Computed values

## scheelite SrWO₄
r2SCAN results
E_ST (electron): 0.87 eV
separation between the self-trapped electron level and the bottom of the conduction band: 1.99 eV

## CuFeSe₂ in #111
revPBE+D3 results
remark: D3 may have made this false
formation enthalpy: -0.2 eV per atom

## CrTiVSe₄ in #8, evaluated at temperature T = 300 K
r2SCAN results
median heat-carrier MFP: 37 nm
median speed of heat-carrying phonons: 2.5 km/s
thermal-conductivity-weighted median phonon lifetime: 14 ps

## Ti₄AlC₃ in #194
r2SCAN results
3d-projected electron count per Ti site in the occupied bands: 2.8
occupied Ti 3d band centre relative to E_F: -2.76 eV
3p-projected electron count per Al site in the occupied bands: 2.4
occupied Al 3p band centre relative to E_F: -2.48 eV
2p-projected electron count per C site in the occupied bands: 3.3
occupied C 2p band centre relative to E_F: -3.28 eV

## ZnMnCrS₄ in #74
r2SCAN results
shear elastic modulus: 31.8 GPa
Young's modulus of elasticity: 85.2 GPa
Poisson's ratio: 0.34
mass density: 3.93 g/cc
hydrostatic bulk modulus: 89.4 GPa
elastic anisotropy (universal index): 1.7

## CrHfTe in #129
r²SCAN+rVV10 results
mass density: 9.12 g/cc
energy relative to competing phases: 433 meV per atom
cohesive energy of the solid: 4.42 eV per atom
density of states at the Fermi level: 0.25 per eV per atom

## Fe5Co in P-3m1
HSE06 results
remark: doubtful: the cells may be in different spin or electronic states, so their differences needn't come from the stated change
electronic density of states near the Fermi level (within about 0.4 eV): 0.860 states/eV per atom

## ZrGeTe₃ in #62
r²SCAN+rVV10 results
electron mass parallel to the b-axis: 0.17 m_0
c-axis electron effective mass: 2.2 m_0
electron m* (∥ a): 3.7 m_0

## HfCuGa₂ in #123
HSE06 results
electronic density of states near the Fermi level (within about 0.2 eV): 0.236 states/eV per atom
average Fermi velocity: 8.902 10⁵ m/s
shear modulus (VRH average): 73.33 GPa
Young's modulus (Voigt–Reuss–Hill average): 182.8 GPa
C11: 194.8 GPa
C12: 84.70 GPa

## YScGe₂O₇ in #5
r2SCAN results
softest optical mode frequency at q = 0 (negative if unstable): 91.56 1/cm

## Mo2Pd in P21/m
r2SCAN results
magnetic moment: 0.0 Bohr magnetons per atom

## CaLa3Y2Se6 in C2/m
r²SCAN+rVV10 results
absorptive part of the interband relative permittivity at 0.5 eV: 43
absorptive part of the interband relative permittivity at 0.75 eV: 9.5
absorptive part of the interband relative permittivity at 1 eV: 3.7
absorptive part of the interband relative permittivity at 1.25 eV: 2.2
absorptive part of the interband relative permittivity at 1.5 eV: 1.8
absorptive part of the interband relative permittivity at 2 eV: 3.0

## SrMgNiPdSi2 in P2/m, 1 + 1 superlattice
r2SCAN results
volume: 18 A^3/atom

## LiDyP4O12 in C2/c
r2SCAN results
ω_LO,max: 1338 1/cm

## Sc2MgAl in P4/mmm
r2SCAN results
mean imaginary dielectric constant ε₂ due to interband transitions at wavelengths of 800 to 2500 nm: 28

## In₃Si₂₃ (111) surface in #223
r2SCAN results
work function Φ: 4.3 eV

## Ca₄BiAsO in #107
r2SCAN results
298 K rms displacement ⟨u_c²⟩^(1/2) of calcium atoms: 0.104 Å
square root of the mean-square displacement (MSD) of Ca along an axis normal to c at 298 K: 0.105 Å
298 K rms displacement ⟨u_c²⟩^(1/2) of bismuth atoms: 0.083 Å
square root of the mean-square displacement (MSD) of Bi along an axis normal to c at 298 K: 0.094 Å
298 K rms displacement ⟨u_c²⟩^(1/2) of arsenic atoms: 0.086 Å
square root of the mean-square displacement (MSD) of As along an axis normal to c at 298 K: 0.097 Å

## Ti₅NbZn₄ in #123
r2SCAN results
V_zz(Nb): 5.23 ×10²¹ V/m²
asymmetry parameter of the electric field gradient at Nb: 0.00
magnitude of the Nb quadrupole coupling constant: 40.5 MHz
highest nuclear quadrupole resonance frequency of niobium: 6.75 MHz

## Fe₁₁Co₂Pd₃ in #221, double counting: fixed, bands: r2scan, kelvin: 600
r²SCAN+DMFT at 600 K with a fixed double counting results
magnetic-ion contribution to the states at the poorer edge of the DMFT gap (0 if there is no gap or a wide band sets it): 0.00 %
DMFT lasting moment m averaged over the Fe sites: 2.28 μ_B

## NaC₄ in #12
r²SCAN+rVV10 results
mass density: 1.47 g/cc
cohesive energy of the solid: 6.36 eV per atom
density of states at the Fermi level: 0.218 per eV per atom

## TlCu₃Se₂ in #12
r²SCAN + spin-orbit coupling results
remark: The undoped crystal's own electrons and holes change the coefficient by 10 μV/K or more up to 10¹⁹ per cm³ at 300 K, up to 10²⁰ at 600 K and up to 10²⁰ at 900 K, and the second set's often at heavier doping and lower temperature too. Those values, of which some even have their sign reversed, hang on the gap, and on giving electrons and holes the same relaxation time. r2SCAN usually makes a gap too narrow. HSE06 gives these bands a gap of 0.62 eV
undoped σ/τ along the least conducting axis at 300 K: 0.042 ×10¹⁸ per Ω m s
undoped σ/τ along the least conducting axis at 600 K: 0.78 ×10¹⁸ per Ω m s
undoped σ/τ along the least conducting axis at 900 K: 2.9 ×10¹⁸ per Ω m s

## B in #58, evaluated at temperature T = 300 K
r2SCAN results
lattice contribution to the thermal conductivity parallel to a: 57 W/m·K
b-axis lattice thermal conductivity: 36 W/m·K
LTC along the c-axis: 26 W/m·K
experimental value: B (phase not stated): thermal conductivity = 27 W/(m K) (crystalline)

## TiNH in #216
PBEsol results
remark: doubtful: the cell's symmetry or starting geometry may have kept it from a lower structure; without LO-TO splitting
highest phonon wavenumber at q = 0 (without LO–TO splitting): 1100 1/cm

## BaAl₂GaSi in #107
HSE06 results
volume: 22 A^3/atom